compound, symmetry, method, result
LiAlSn₂O₆, "Pmm2, orthorhombic", SevenNet-0 (machine-learned potential), cell volume V 125.1 Å³; number of atoms in the cell 10
SnGe₂O₆, "C2, monoclinic", DFT-LDA, cell volume V (18 atoms) 247.1 Å³; volume per atom 13.73 Å³
B₄Ge, "R3̄m, rhombohedral", DFT (PBEsol), "cell volume V (hexagonal axes, Z = 9) 427.5 Å³; volume per atom 9.500 Å³"
Ag, -, SevenNet-0 (machine-learned potential), cell volume V (4 atoms) 72.37 Å³; volume per atom 18.09 Å³
U₂Ag₉Al₈, "R3̄m, rhombohedral", DFT (PBE), cell volume V (hexagonal axes) 1056 Å³; number of atoms in the cell 57
HfGeSi₂O₈, "P222₁, orthorhombic", DFT (r2SCAN), cell volume V 247.8 Å³; number of atoms in the cell 24
CaBi₂SiO₆, "P2₁/c, monoclinic", DFT (r2SCAN), cell volume V 574.4 Å³; number of formula units Z 4
V5Te6, C2/m, r2SCAN+rVV10, cell volume V (22 atoms) 529.8 Å³; volume per atom 24.08 Å³
Nb₈V₂Mo, "C2/m, monoclinic", DFT (r2SCAN), cell volume V 376.2 Å³; number of atoms in the cell 22
Na₁₆Hg₃Te₈, "R3̄m, rhombohedral", DFT (r2SCAN), "cell volume V (hexagonal axes, Z = 3) 2432 Å³; volume per atom 30.03 Å³"
NiAs-type IrSn, -, DFT-LDA, cell volume V (4 atoms) 75.68 Å³
TaRh₃Co₃Al, "Amm2, orthorhombic", r2SCAN+rVV10, cell volume V (16 atoms) 203.5 Å³
In₅AlP₆, "Cm, monoclinic", BLYP, cell volume V (24 atoms) 654.4 Å³; volume per atom 27.27 Å³
ordered MnSe₀.₇₅S₀.₂₅, "R3̄m, rhombohedral", r2SCAN+rVV10, "cell volume V (hexagonal axes, 24 atoms) 454.8 Å³; volume per atom 18.95 Å³"
WSi, "P6̄m2, hexagonal", AM05, cell volume V (Z = 1) 29.18 Å³
ordered Mo₀.₅W₁.₅Sb₃, "Cm, monoclinic", PET-MAD-S 1.6 (machine-learned potential), cell volume V 428.1 Å³; number of atoms in the cell 20
YBiO2Br2, R3m, DFT (r2SCAN), "cell volume V (hexagonal axes, 18 atoms) 406.6 Å³; volume per atom 22.59 Å³"
MnFeNiGa, "F4̄3m, cubic", DFT-LDA, cell volume V (16 atoms) 175.7 Å³
double perovskite Sr₂YbNbO₆, -, r2SCAN+D3, cell volume V (Z = 2) 274.0 Å³; volume per atom 13.70 Å³
Ba₂WF₈, "C2/m, monoclinic", r2SCAN+U, cell volume V 403.7 Å³; number of atoms in the cell 22
NaCdInCl6, P-31c, r2SCAN+rVV10, cell volume V (18 atoms) 450.5 Å³
TlSbS2, P-1, DFT (r2SCAN), cell volume V (Z = 2) 230.0 Å³; volume per atom 28.75 Å³
orthorhombic SrZrO₃, "Pnma, orthorhombic", DFT (PBEsol), cell volume V 273.4 Å³; number of atoms in the cell 20
Ti₄W₈Au₃, "I4/mmm, tetragonal", DFT (r2SCAN), cell volume V (30 atoms) 483.9 Å³